Simulation summary

At the PET-MAD-S 1.6 (machine-learned potential) level, D019 Mg₃Y shows a cell volume of 201.3 Å³ and a number of formula units Z of 2.